Calculated properties

Crystal; Symmetry; System; Functional; Remark; Result
Al42.86N14.29O42.86 glass (at.%); -; substitutional chlorine impurity at the nitrogen site (Cl(N)), mean over sites; r2SCAN meta-GGA; "the same calculation in HSE06 failed its lab check in oxides; a learned potential made the glass"; "(+2/+1) thermodynamic transition level above the valence band edge 2.86 eV; (+1/0) thermodynamic transition level above the valence band edge 2.64 eV; (+2/0) thermodynamic transition level above the valence band edge 2.75 eV"
tetragonal MgF2 (101)/trigonal CaMg2Sb2 (0001) stack; -; -; r2SCAN+rVV10; -; "work of separation 0.59 J m-2; smallest cross-interface atomic separation 2.03 Å; interface dipole potential step ΔV -0.45 eV"
Mg2BaO3; Cmc21, No. 36; -; r2SCAN meta-GGA; -; "crystal density 4.29 g/cc; signed distance to the hull of all other phases (positive above) 90 meV/atom; cohesive energy per atom 5.14 eV/atom"
Cu3IrCa2; R-3m, No. 166; -; r2SCAN meta-GGA; -; "volume-normalised absorption cross-section of a small spherical particle in water over 400–700 nm 18 μm²/μm³; volume-normalised absorption cross-section of a small spherical particle in water over 700–1350 nm 5.5 μm²/μm³"